DFT results

At the PET-OMat-S (machine-learned potential) level, BeCu2GeTe4 in I-4 shows a unit cell volume (16 atoms) of 418.6 Å³.
At the LDA level, NiIrMn$_6$ in #123 shows a conventional cell volume of 84.62 Å³, a number of formula units Z of 1 and a volume per atom of 10.58 Å³.
According to GGA-PBEsol, MgBaOPo in #186 has a unit-cell volume of 221.4 Å³ and a number of formula units Z of 2.
At the r²SCAN+rVV10 level, Fe7Ru in Fm-3m shows a unit cell volume (Z = 4) of 397.8 Å³.
At the HSE level, NiHfP in #187 shows a volume of the conventional unit cell (Z = 1) of 42.92 Å³.
At the PET-OMat-S (machine-learned potential) level, Ni₂Pt₄RuIrMo₈ in Imm2, no. 44 shows a unit cell volume of 473.4 Å³, a number of formula units Z of 2 and a volume per atom of 14.79 Å³.
According to GGA-PBEsol, NiRbCsO$_2$ in #63 has a conventional cell volume of 475.7 Å³ and a number of formula units Z of 4.
According to HSE, Co$_2$LaGe$_2$ in #139 has a volume of the unit cell (10 atoms) of 167.6 Å³ and a volume per atom of 16.76 Å³.
According to r²SCAN+rVV10, PtSeS in #156 has a volume of the unit cell (3 atoms) of 59.46 Å³.
According to r²SCAN+rVV10, GaMnMg$_2$LaP$_4$ in #143 has a unit cell volume of 1211 Å³ and a number of formula units Z of 6.
At the GGA-PBEsol level, MgAlInSnO6 in R3 shows a cell volume (hexagonal axes) of 329.3 Å³ and a number of formula units Z of 3.
At the r²SCAN level, SrSi$_2$ in #212 shows a volume of the conventional unit cell (Z = 4) of 279.7 Å³.
According to r²SCAN, GaAg$_4$Mg$_3$ in #166 has a cell volume (hexagonal axes) of 419.8 Å³ and a number of formula units Z of 3.
According to r²SCAN, Co$_{10}$VNb in #12 (remark: doubtful) has a unit cell volume (Z = 2) of 273.1 Å³.
At the r²SCAN level, Ru$_3$Fe$_3$La$_2$CaSi$_6$ in #119 shows a unit cell volume of 511.5 Å³, a number of formula units Z of 2 and a volume per atom of 17.05 Å³.
According to GGA-PBEsol, Ge$_7$C in #8 has a unit cell volume of 315.7 Å³ and a number of atoms in the cell of 16.